First-principles data

With r2SCAN+SOC, we obtain for hole-type charge carriers in Ag₂TiTeO₆ in R3 (remark: The undoped crystal's own electrons and holes change the coefficient by 10 μV/K or more up to 10¹⁸ per cm³ at 900 K, and the second set's often at heavier doping and lower temperature too. Those values hang on the gap, and on giving electrons and holes the same relaxation time. r2SCAN usually makes a gap too narrow. HSE06 gives these bands a gap of 2.41 eV) a Seebeck coefficient (1e+18 cm⁻³ doping, 600 K) of 828 μV K⁻¹, a Seebeck coefficient (1e+19 cm⁻³ doping, 600 K) of 629 μV K⁻¹, a Seebeck coefficient (1e+20 cm⁻³ doping, 600 K) of 431 μV K⁻¹ and a Seebeck coefficient (1e+21 cm⁻³ doping, 600 K) of 232 μV K⁻¹.